Simulation summary

SrMg3La2(110) surface (space group P4/mmm), 5.6 Å thick film
functional: PBEsol
remark: doubtful
average DOS within approximately ±0.2 eV of the Fermi level: 0.826 states/eV per atom

MnRh2In (space group P4/mmm), (001) plane strained biaxially by +1%
functional: HSE06
average DOS within approximately ±0.2 eV of the Fermi level: 0.198 states/eV per atom
spin polarization near the Fermi level: -15.24 %
highest spin moment of any atom: 4.329 μB
E_strained − E_unstrained: 2.528 meV per atom
direction-averaged in-plane stress σip (positive for tension): 2.572 GPa